| crystal | space group | system | functional | remark | result |
|---|---|---|---|---|---|
| TiCu | Pmma, no. 51 | - | SevenNet-0 (machine-learned potential) | doubtful: it relaxed to a cell whose proportions differ from the given one's by over 8% | frequency of the lowest Γ-point optical mode (negative values denote imaginary frequencies) 70.68 1/cm |
| BaGe3 | P6_3/mmc, no. 194 | - | DFT (r2SCAN) | - | V/N 25.8 Å^3/atom |
| beta-elemental tin | - | -2.4% isotropic strain within the (001) plane | DFT (PBEsol) | - | frequency of the lowest Γ-point optical mode (negative values denote imaginary frequencies) 50.23 1/cm |
| YBiMn2O6 | R3, no. 146 | - | r2SCAN+U | - | calculated direct band gap 0.61 eV |
| NiAsP7 | C2/m, no. 12 | - | r2SCAN+rVV10 | - | formation energy -0.11 eV per atom |
| LaGe2O5F | Cm, no. 8 | - | hybrid DFT (HSE06) | - | calculated direct band gap 6.13 eV |
| Zr6CoSb2 | P-62m, no. 189 | - | DFT (r2SCAN) | - | calculated bandgap energy 0.00 eV |
| Na2SnBi | P4/mmm | - | DFT (PBEsol) | - | magnetization M 0.00 Bohr magnetons per atom |